Crystal & Symmetry & System & Functional & Mean free path above which phonons carry half of the heat at room temperature (Boltzmann transport, machine-learned potential) [nm] \\
\hline
RbNa2Ag3P2 & R-3m & temperature: 300 & Boltzmann equation in PET-MAD (on a structure that the potential relaxed and DFT didn't) & 6.9 \\
Ti$_3$Fe$_4$Os$_2$Si$_3$ & I4/mmm, tetragonal & temperature: 300 & Boltzmann equation in PET-OMat (on a structure that the potential relaxed and DFT didn't) & 25.0 \\